{"formula": "TlBa2(OH)7", "sg": "C2/c", "xc": "r2SCAN", "unit cell volume [Å³]": 812.6, "number of atoms in the cell": 68, "volume per atom [Å³]": 11.95}
{"formula": "ScMn2", "sg": "#63", "xc": "r2SCAN", "cell volume V (24 atoms) [Å³]": 401.5, "volume per atom [Å³]": 16.73}
{"formula": "Si2ON2", "sg": "#44", "xc": "r2SCAN+rVV10", "volume of the unit cell (Z = 2) [Å³]": 118.2, "volume per atom [Å³]": 11.82}
{"formula": "Cs2TlCl3", "sg": "#71", "xc": "HSE06", "conventional cell volume (Z = 2) [Å³]": 485.0, "volume per atom [Å³]": 40.42}
{"formula": "Ba3In3Ga8", "sg": "#71", "xc": "r2SCAN", "cell volume V [Å³]": 695.2, "number of atoms in the cell": 28}
{"formula": "CaYLi2Pb2", "sg": "#164", "xc": "PBEsol", "cell volume [Å³]": 145.8, "number of atoms in the cell": 6}
{"formula": "Co2NiAl", "sg": "P4/mmm", "xc": "PET-OMat-S (machine-learned potential)", "unit cell volume [Å³]": 45.51, "number of atoms in the cell": 4}
{"formula": "CdI2-type PdTe2", "xc": "PBE0", "volume of the conventional unit cell (Z = 1) [Å³]": 74.04, "volume per atom [Å³]": 24.68}
{"formula": "Ta4Pt", "sg": "#69", "xc": "r2SCAN", "unit cell volume [Å³]": 348.1, "number of atoms in the cell": 20}
{"formula": "ordered BeCd0.5Zn0.5TeSe", "sg": "#8", "xc": "PET-OMat-S (machine-learned potential)", "unit-cell volume [Å³]": 391.0, "number of atoms in the cell": 16}
{"formula": "La3Ru2Zn4", "sg": "C2/m", "xc": "PET-OMat-S (machine-learned potential)", "cell volume V [Å³]": 400.9, "number of atoms in the cell": 18}
{"formula": "Pb3Zr2TiO9", "sg": "#156", "xc": "r2SCAN", "volume of the conventional unit cell [Å³]": 208.9, "number of atoms in the cell": 15, "volume per atom [Å³]": 13.93}